{"compound": "W3Ga2", "space_group": "P4/mbm, #127", "method": "r2SCAN", "volume of the unit cell [Å³]": 150.7, "number of formula units Z": 2, "volume per atom [Å³]": 15.07}
{"compound": "LaCuTeS", "space_group": "R-3m, #166", "method": "r2SCAN+rVV10", "conventional cell volume (hexagonal axes, 24 atoms) [Å³]": 614.2}
{"compound": "LaTlI", "space_group": "P-3m1, #164", "method": "r2SCAN+D3(BJ)", "conventional cell volume (Z = 2) [Å³]": 222.4}
{"compound": "PdSiS3", "space_group": "Pmma, #51", "method": "HSE06", "unit cell volume (Z = 2) [Å³]": 259.1, "volume per atom [Å³]": 25.91}
{"compound": "Au8Ge", "space_group": "I4/mmm, #139", "method": "vdW-DF3-opt1", "cell volume V (Z = 2) [Å³]": 313.9}
{"compound": "rhombohedral P", "method": "r2SCAN+rVV10", "cell volume (hexagonal axes) [Å³]": 94.68, "number of atoms in the cell": 6}
{"compound": "AlBN2", "space_group": "Cm, #8", "method": "PET-OMat-S (machine-learned potential)", "unit cell volume (Z = 4) [Å³]": 141.3}
{"compound": "Ba4NdMn3O12", "space_group": "R-3m, #166", "method": "r2SCAN+U", "unit cell volume (hexagonal axes) [Å³]": 864.0, "number of atoms in the cell": 60}